Within r2SCAN shifted to the HSE06 gap, Na2ThPuN4 in No. 10 is found to have a photon energy at which the direct absorption coefficient reaches 10 μm⁻¹ of 1.59 eV and an ideal solar cell efficiency for a 0.5 μm thick absorber with direct absorption only of 26.2 %. NbPd2Pt5 in I4/mmm was studied in DFT-r2SCAN, where its volume-normalized absorption cross section of a small nanosphere in water (400–700 nm) equals 11 μm²/μm³ and its volume-normalized absorption cross section of a small nanosphere in water (700–1350 nm) equals 2.6 μm²/μm³. Within r2SCAN+rVV10, C10H8Br4Cu2S8 in No. 14 is found to have an electric field gradient V_zz at Cu of 5.60 ×10²¹ V/m², an EFG asymmetry parameter η at the Cu site of 0.25, a magnitude of e²qQ/h at the Cu site of 29.8 MHz and a maximum copper nuclear quadrupole resonance (NQR) frequency of 15.1 MHz. Sr2CaInN in P4/mmm was studied in HSE12s, where its minimum optical phonon frequency ω_min at the Γ point (imaginary modes negative) equals 77.69 cm-1. Within r2SCAN+U, LaAcCr2O8 in No. 119 is found to have an average QTAIM charge of La of 2.26 e, an average QTAIM charge of Cr of 2.12 e, an average QTAIM charge of Ac of 2.38 e and an average QTAIM charge of O of -1.11 e. Cd2HgZnS4 in No. 156 was studied in DFT-HSE06, where its minimum optical phonon frequency ω_min at the Γ point (imaginary modes negative) equals 28.06 cm-1. LaRuSn2 in No. 63 was studied in DFT-r2SCAN, where its wavelength at the reflectance minimum equals 440 nm and its reflectance R(λ_dip) equals 38 %. TiAgCu4 in No. 216 was studied in PET-OMAD-S (machine-learned potential), where its cell volume per atom equals 13 Å3/atom. Within DFT-r2SCAN, LiLaTl2 in No. 225 is found to have a plasma frequency of 4.87 eV, an rms electron group velocity at E_F of 8.21 ×10⁵ m/s and a ρ_0λ product of 18.0 ×10⁻¹⁶ Ω m². Within r2SCAN+rVV10 with HSE06 band edges, a S dopant on a Te site (S_{Te}) in zinc telluride (at the defect's most favorable μ limit) is found to have an energy of defect formation with the Fermi level at the gap centre of 0.42 eV. EuFe4P12 in Im-3 was studied in DFT-r2SCAN, where its mean Bader atomic volume of europium equals 16.0 Å^3, its mean Bader atomic volume of iron equals 10.0 Å^3 and its mean Bader atomic volume of phosphorus equals 15.0 Å^3. Within DFT (LDA), TiMnPd6 in No. 123 is found to have an incompressibility of 214 GPa. Within BEEF-vdW, CoRuNi2 in No. 25 (Pmm2 atomic arrangement) (remark: doubtful: it includes the strain energy of another functional's geometry) is found to have a heat of formation of 0.1 eV atom⁻¹. Mg5VO6 in C2/m (at 300 K) was studied in r2SCAN+U, where its median free path of the heat carriers equals 66 nm, its median speed of heat-carrying phonons equals 5.5 km s⁻¹ and its median relaxation time of heat-carrying phonons equals 11 ps. Within DFT-r2SCAN, the (110) surface of MgZnSi2As4 in I-4 (ending in MgSiAs2 over As, from the bulk band edges) is found to have a surface ionisation energy of 5.1 eV. Within DFT-HSE06, Be2SnSiP4(110) surface in No. 82 (top layer BeSnP2, then P, from the bulk band edges) is found to have a surface EA of 4.0 eV.